First-principles data

compound & space group & system & functional & remark & result \\
\hline
(100) Pt₄ZnAl₃ surface & I4/mmm & 4.0 Å film & DFT (r2SCAN) & - & surface energy 1.65 J/m² \\
Ba₅ZrN₄F₂ & Amm2 & - & DFT (r2SCAN) & - & B0 59 GPa \\
Zn₃Ga₂Cr₁₂S₂₄ & I-4m2 & - & DFT (r2SCAN) & - & Ga–S nearest-neighbor distance 2.27 angstrom; Zn–S nearest-neighbor distance 2.32 angstrom; Cr–S nearest-neighbor distance 2.34 angstrom \\
Co₃CuSi₈ & P4/mmm & - & DFT (r2SCAN) & - & density 5.01 g/cm3; energy relative to the most stable decomposition products 27 meV/atom; E_coh 4.90 eV/atom; D(EF) 0.20 per eV per atom \\
AgZnPS₄ & Pna2₁ & H in an interstitial position, in the growth that favours it most & r2SCAN with HSE06 band edges & further charges may be stable & midgap formation energy 1.65 eV \\
Cs₅AuO₂Te & P4/mmm & -1.5% uniaxial strain along [001] & hybrid DFT (HSE06) & - & threshold energy for strong absorption (10 per micrometer) 3.221 eV; R(589 nm) 10.70 %; real refractive index (589 nm) 1.972; absorption index k at 589 nm 0.000; real refractive index (193 nm) 1.447; absorption index k at 193 nm 0.549 \\
manganese(II) hexafluoroarsenate & I-42d & - & r2SCAN+U & - & Mn 3d orbital occupancy per atom 5.1; mean energy of the filled manganese 3d states measured from the valence band edge -1.02 eV; As 4s orbital occupancy per atom 0.6; mean energy of the filled arsenic 4s states measured from the valence band edge -9.87 eV; As 4p orbital occupancy per atom 0.9; mean energy of the filled arsenic 4p states measured from the valence band edge -6.09 eV \\
Sr₂SeS & R-3m & - & DFT (r2SCAN) & - & density 4.07 g/cm3; energy relative to the most stable decomposition products 6 meV/atom; E_coh 4.68 eV/atom \\
BaRh₂Ge₂ & P2₁/c & - & DFT (r2SCAN) & - & V/N 21.8 Å^3/atom \\
La₃ZnAl₂ & P4/mmm & - & DFT (r2SCAN) & - & absolute value of the nuclear quadrupole coupling constant of aluminum 3.39 MHz; highest pure quadrupole resonance frequency of aluminum 1.02 MHz \\
Ba2SrCaSb2O & Immm & holes & r2SCAN + SOC & The undoped crystal's own electrons and holes change the coefficient by 10 μV/K or more up to 10¹⁹ per cm³ at 900 K, and the second set's often at heavier doping and lower temperature too. Those values hang on the gap, and on giving electrons and holes the same relaxation time. r2SCAN usually makes a gap too narrow. HSE06 gives these bands a gap of 0.76 eV & 900 K Seebeck coefficient when doped to 1e+18 carriers per cubic centimeter 171 μV/K; 900 K Seebeck coefficient when doped to 1e+19 carriers per cubic centimeter 322 μV/K; 900 K Seebeck coefficient when doped to 1e+20 carriers per cubic centimeter 151 μV/K; 900 K Seebeck coefficient when doped to 1e+21 carriers per cubic centimeter 64 μV/K \\
LaRhAl₆ & P4/mmm & - & DFT (r2SCAN) & - & number of electrons outside the atoms per formula unit 0.58 \\